Compound	Space group	Method	Result
Re2InNaO8	I-4, tetragonal	PBEsol	volume of the conventional unit cell 375.5 Å³; number of atoms in the cell 24
NpAgKBr6	P-31c, trigonal	r²SCAN+U	volume of the conventional unit cell 657.4 Å³; number of atoms in the cell 18
RhAgCs2F6	Fm-3m, cubic	BLYP	volume of the conventional unit cell 758.0 Å³; number of atoms in the cell 40
In5ScSe3S6	P63cm, hexagonal	r²SCAN+rVV10	volume of the conventional unit cell (30 atoms) 702.0 Å³
SnGe5Si2	Cmm2, orthorhombic	TPSS	volume of the conventional unit cell 387.1 Å³; number of formula units Z 2; volume per atom 24.19 Å³
Ba2AsTaO6	Fm-3m, cubic	r2SCAN	volume of the conventional unit cell 570.5 Å³; number of formula units Z 4
MnNa2SiSe4	I-4, tetragonal	r2SCAN	volume of the conventional unit cell 424.5 Å³; number of formula units Z 2
AlY2N3	Immm, orthorhombic	PBE	volume of the conventional unit cell (Z = 2) 154.8 Å³
Sn2Hf	I4/mcm, tetragonal	r²SCAN+D3(BJ)+SOC	volume of the conventional unit cell 301.4 Å³; number of atoms in the cell 12
AlTcTh	Pnma, orthorhombic	r2SCAN	volume of the conventional unit cell (12 atoms) 249.5 Å³; volume per atom 20.79 Å³
InSi2HS	P3m1	LDA	volume of the conventional unit cell 100.1 Å³; number of formula units Z 1; volume per atom 20.03 Å³
InPbCsCl6	P312, trigonal	r2SCAN	volume of the conventional unit cell 335.5 Å³; number of atoms in the cell 9
WRu3	I4/mmm	optB86b-vdW	volume of the conventional unit cell 113.3 Å³; number of formula units Z 2
Pt3SnTe8	C2/m, monoclinic	rev-vdW-DF2	volume of the conventional unit cell (24 atoms) 636.6 Å³
Li7Cu(SO4)4·4H2O	P1, triclinic	r2SCAN	volume of the conventional unit cell 413.6 Å³; number of atoms in the cell 40
TaRhPtZn	I-4m2	PET-OMat-S (machine-learned potential)	volume of the conventional unit cell (8 atoms) 121.6 Å³
In2NiCu2Ag3	R3m, rhombohedral	SevenNet-l3i5 (machine-learned potential)	volume of the conventional unit cell (hexagonal axes, Z = 3) 398.6 Å³
ordered Sn0.5Ge0.5Pb2	Cm, monoclinic	PET-OMAD-S (machine-learned potential)	volume of the conventional unit cell 442.3 Å³; number of atoms in the cell 12
Th2BC	Cmcm	r2SCAN	volume of the conventional unit cell (Z = 4) 305.3 Å³; volume per atom 19.08 Å³
GaAlP2	P-4m2	r2SCAN	volume of the conventional unit cell 81.67 Å³; number of formula units Z 1
hemimorphite (Zn4Si2O7(OH)2·H2O)	-	BEEF-vdW	volume of the conventional unit cell (40 atoms) 485.2 Å³
ZnNi8Np3	R-3m, rhombohedral	r2SCAN	volume of the conventional unit cell (hexagonal axes, 36 atoms) 519.1 Å³; volume per atom 14.42 Å³
ordered Ge0.5Sn0.5O2	P21/m, monoclinic	SevenNet-0 (machine-learned potential)	volume of the conventional unit cell (12 atoms) 150.7 Å³
Ga2ZnBaSi	I-4m2, tetragonal	SevenNet-0 (machine-learned potential)	volume of the conventional unit cell 223.8 Å³; number of atoms in the cell 10